[DFT (r2SCAN)] NH4B3O5 (space group C2/c): vib. free energy (50 K) = 188 meV atom⁻¹, vib. free energy (100 K) = 188 meV atom⁻¹, vib. free energy (200 K) = 184 meV atom⁻¹, vib. free energy (298 K) = 177 meV atom⁻¹, vib. free energy (600 K) = 134 meV atom⁻¹, vib. free energy (1000 K) = 38 meV atom⁻¹